crystal  space group  method  result
Cr6BC3  Amm2  r2SCAN  maximum ρλ over the transport axes 66.3 ×10⁻¹⁶ Ω m²
Ca2Ga3Pt4Sb  P-4m2, no. 115  r2SCAN  maximum ρλ over the transport axes 37.2 ×10⁻¹⁶ Ω m²
In6Pd4Sr  I-42m, no. 121  r2SCAN  maximum ρλ over the transport axes 20.4 ×10⁻¹⁶ Ω m²
Yb2IrIn8  P4/mmm  r2SCAN  maximum ρλ over the transport axes 29.7 ×10⁻¹⁶ Ω m²
Al3Ga4La2Mg  P-4m2, no. 115  r2SCAN  maximum ρλ over the transport axes 27.3 ×10⁻¹⁶ Ω m²
B4BaIr4  P42/n, no. 86  r2SCAN  maximum ρλ over the transport axes 38.3 ×10⁻¹⁶ Ω m²
GaHfZn2  P4/mmm, no. 123  r2SCAN  maximum ρλ over the transport axes 17.4 ×10⁻¹⁶ Ω m²
Ba6Te5  C2/m, no. 12  r2SCAN+rVV10  maximum ρλ over the transport axes 82.7 ×10⁻¹⁶ Ω m²; spin polarization P of the electric current 3 %
CaPtAl4  Pmma  r2SCAN  maximum ρλ over the transport axes 35.5 ×10⁻¹⁶ Ω m²
Y2Sc3Pt2  C2/m  r2SCAN  maximum ρλ over the transport axes 41.9 ×10⁻¹⁶ Ω m²; spin polarization P of the electric current 14 %
HfMgPd  P4/nmm, no. 129  r2SCAN  maximum ρλ over the transport axes 15.5 ×10⁻¹⁶ Ω m²
L10 AgAu  P4/mmm, no. 123  r2SCAN  maximum ρλ over the transport axes 10.3 ×10⁻¹⁶ Ω m²
Fe2RhAu  I4/mmm  r2SCAN  maximum ρλ over the transport axes 12.0 ×10⁻¹⁶ Ω m²; spin polarization P of the electric current 51 %
AlMg  I41/a, no. 88  r2SCAN  maximum ρλ over the transport axes 19.1 ×10⁻¹⁶ Ω m²
Al2Cu4ScTi  I41/amd, no. 141  r2SCAN  maximum ρλ over the transport axes 18.5 ×10⁻¹⁶ Ω m²
Pt5Zn4In  P4/mmm  r2SCAN  maximum ρλ over the transport axes 15.3 ×10⁻¹⁶ Ω m²
AuFeTi2  P4/mmm, no. 123  r2SCAN  maximum ρλ over the transport axes 26.4 ×10⁻¹⁶ Ω m²
As2CoNiSr  I-4m2, no. 119  r2SCAN  maximum ρλ over the transport axes 19.3 ×10⁻¹⁶ Ω m²; spin polarization P of the electric current 37 %
HfNb6Ta5  Immm, no. 71  r2SCAN  maximum ρλ over the transport axes 7.46 ×10⁻¹⁶ Ω m²
AsMnTi  P-62m, no. 189  r2SCAN  maximum ρλ over the transport axes 24.2 ×10⁻¹⁶ Ω m²; spin polarization P of the electric current -37 %
AlBNi3  P63/mmc, no. 194  r2SCAN  maximum ρλ over the transport axes 11.2 ×10⁻¹⁶ Ω m²
MgPt2Sc3  Pmc21, no. 26  r2SCAN  maximum ρλ over the transport axes 28.7 ×10⁻¹⁶ Ω m²
CaCoGa  P4/nmm, no. 129  r2SCAN  maximum ρλ over the transport axes 114 ×10⁻¹⁶ Ω m²
Au4Sr3  Immm, no. 71  r2SCAN  maximum ρλ over the transport axes 25.0 ×10⁻¹⁶ Ω m²